DFT results

According to r²SCAN, Co2Pd3 [R-3m] has a D_calc of 10.76 g/cm3, an E_compound − E_competing phases of 74 meV/atom, a cohesive energy per atom of 4.30 eV per atom and a density of states at the Fermi level of 0.97 per eV per atom.

According to r²SCAN, Pt₃Ge [Cmcm] has a D_calc of 17.3 g/cm3.

According to r²SCAN, KNa₁₁Al₄F₂₄ [R3] has a D_calc of 2.94 g/cm3, an E_compound − E_competing phases of 20 meV/atom and a cohesive energy per atom of 4.59 eV per atom.

At the r²SCAN level, AgGa4 [Imma] shows a D_calc of 7.27 g/cm3.

According to r2SCAN+rVV10, a-Sb₀.₅Te₀.₃Si₀.₂ (remark: a learned potential made the glass) has a material density of 5.452 g/cm3, an E of 30.2 GPa, a mean coordination number of 3.00, a bond length (mean) of 2.748 Å and a formation energy per atom of 0.0919 eV per atom.

At the r²SCAN level, LiAgZn₄Al₂O₈ [P2₁/c] shows a D_calc of 4.94 g/cm3, an E_compound − E_competing phases of 50 meV/atom and a cohesive energy per atom of 4.57 eV per atom.

According to r²SCAN, Si₂₁Zr₇₉ metallic glass (remark: a learned potential made the glass) has a material density of 6.112 g/cm3, a mean coordination number of 12.093, a bond length (mean) of 3.118 Å and a formation energy per atom of -0.327 eV per atom.

According to r²SCAN, MnGa₂ [P1̄] has a D_calc of 7.12 g/cm3, an E_compound − E_competing phases of 84 meV/atom, a cohesive energy per atom of 3.07 eV per atom and a density of states at the Fermi level of 0.46 per eV per atom.

According to r2SCAN+rVV10, a-Al₀.₆₄Y₀.₃₆O₁.₅ (remark: a learned potential made the glass) has a material density of 3.961 g/cm3, an E of 121.603 GPa, an average cation CN of 5.129, a bond length (mean) of 2.026 Å and a formation energy per atom of -3.458 eV per atom.

According to r²SCAN, KZn₄Sb₃O₁₂ [R3] has a D_calc of 5.67 g/cm3, an E_compound − E_competing phases of -17 meV/atom and a cohesive energy per atom of 4.07 eV per atom.

According to r²SCAN, Zr₅As₂Te₄ [R3̄m] has a D_calc of 6.75 g/cm3, an E_compound − E_competing phases of 22 meV/atom, a cohesive energy per atom of 5.08 eV per atom and a density of states at the Fermi level of 0.28 per eV per atom.

According to r²SCAN, Rb6Fe2O5 [Cm] has a D_calc of 4.008 g/cm3, a mean distance to the closest neighbouring atom of 2.302 Å, an a of 7.195 Å, a length of lattice vector b of 11.74 Å, a lattice parameter c of 6.944 Å and a lattice parameter β (conventional cell) of 95.64 degrees.

According to r2SCAN+rVV10, Rb₃Au₄ [Cmcm] has a D_calc of 8.16 g/cm3, an E_compound − E_competing phases of 20 meV/atom, a cohesive energy per atom of 2.77 eV per atom and a density of states at the Fermi level of 0.22 per eV per atom.

According to r²SCAN, Fr₂Ni₂Br₃Cl₃ [R3̄m] has a D_calc of 5.549 g/cm3, a mean distance to the closest neighbouring atom of 2.773 Å, an a of 7.275 Å, a lattice parameter c of 17.81 Å and a ⟨dNN⟩ (Ni site, 6-fold coordination) of 2.573 Å.

At the a learned potential level, a-Ge₂₈Si₂₀Te₅₂ shows a mass density ρm of 4.688 g/cm3, an atomic number density ρ0 of 30.583 atoms/nm³ and a mean coordination number of 2.998.

According to r²SCAN, FeAu [P4/mmm] has a D_calc of 13.93 g/cm3, an E_compound − E_competing phases of 111 meV/atom, a cohesive energy per atom of 3.93 eV per atom and a density of states at the Fermi level of 0.53 per eV per atom.